{"compound": "AuRbI₃", "space_group": "C2/m", "method": "r2SCAN+rVV10", "Rb phonon band center [cm-1]": 51, "Au phonon band center [cm-1]": 84, "I phonon band center [cm-1]": 74}
{"compound": "NbFeMn₂O₆", "space_group": "R3", "method": "r2SCAN+U", "Mn phonon band center [cm-1]": 188, "Fe phonon band center [cm-1]": 237, "Nb phonon band center [cm-1]": 241, "O phonon band center [cm-1]": 411}
{"compound": "ordered CdTe₀.₂S₀.₈", "space_group": "R3m", "method": "r2SCAN+rVV10", "Cd phonon band center [cm-1]": 98, "Te phonon band center [cm-1]": 114, "S phonon band center [cm-1]": 241}
{"compound": "MgBr2", "space_group": "P-3m1", "method": "r2SCAN+rVV10", "Mg phonon band center [cm-1]": 224, "Br phonon band center [cm-1]": 112}
{"compound": "Mg₃N₂ (trimagnesium dinitride)", "space_group": "R3̄c", "method": "r²SCAN", "Mg phonon band center [cm-1]": 324, "N phonon band center [cm-1]": 476}
{"compound": "LaTmO3", "space_group": "Pnma", "method": "r²SCAN", "La phonon band center [cm-1]": 130, "Tm phonon band center [cm-1]": 147, "O phonon band center [cm-1]": 367}
{"compound": "LiZn(SO4)F", "space_group": "Pnma", "method": "r²SCAN", "Li phonon band center [cm-1]": 321, "Zn phonon band center [cm-1]": 176, "S phonon band center [cm-1]": 695, "O phonon band center [cm-1]": 516, "F phonon band center [cm-1]": 282}
{"compound": "GaSiSe", "space_group": "R-3m", "method": "r2SCAN+rVV10", "Ga phonon band center [cm-1]": 170, "Si phonon band center [cm-1]": 341, "Se phonon band center [cm-1]": 152}
{"compound": "V₄Ti₂O₉", "space_group": "P3̄c1", "method": "r2SCAN+U", "Ti phonon band center [cm-1]": 299, "V phonon band center [cm-1]": 283, "O phonon band center [cm-1]": 443}
{"compound": "Cu2CdSnTeSe3", "space_group": "Cm", "method": "r2SCAN+rVV10", "average phonon frequency [cm-1]": 130, "Θ_D from the first moment of the phonon DOS [K]": 248, "largest phonon DOS gap [cm-1]": 8, "phonon zero-point energy E_ZP [meV per atom]": 24.1, "c_v at 298 K [J g⁻¹ K⁻¹]": 0.265}
{"compound": "In₂BaTe₄", "space_group": "P4/nbm", "method": "r2SCAN+rVV10", "Ba phonon band center [cm-1]": 73, "In phonon band center [cm-1]": 116, "Te phonon band center [cm-1]": 95}
{"compound": "CuNi(CN)₄ (copper(II) tetracyanonickelate)", "space_group": "Cmcm", "method": "r2SCAN+rVV10", "Cu phonon band center [cm-1]": 203, "Ni phonon band center [cm-1]": 264, "C phonon band center [cm-1]": 716, "N phonon band center [cm-1]": 576}
{"compound": "Sr2CuO2F2", "space_group": "I4/mmm", "method": "r²SCAN", "average phonon frequency [cm-1]": 245, "Θ_D from the first moment of the phonon DOS [K]": 470, "largest phonon DOS gap [cm-1]": 0, "phonon zero-point energy E_ZP [meV per atom]": 45.6, "c_v at 298 K [J g⁻¹ K⁻¹]": 0.497}
{"compound": "YCuOTe", "space_group": "P4/nmm", "method": "r²SCAN", "Y phonon band center [cm-1]": 167, "Cu phonon band center [cm-1]": 96, "O phonon band center [cm-1]": 407, "Te phonon band center [cm-1]": 108}
{"compound": "V₂Ca₂SrO₈", "space_group": "R3̄", "method": "r²SCAN", "Sr phonon band center [cm-1]": 109, "Ca phonon band center [cm-1]": 202, "V phonon band center [cm-1]": 425, "O phonon band center [cm-1]": 422}
{"compound": "Bi₂P₄O₁₃", "space_group": "C2/c", "method": "r²SCAN", "Bi phonon band center [cm-1]": 101, "P phonon band center [cm-1]": 640, "O phonon band center [cm-1]": 507}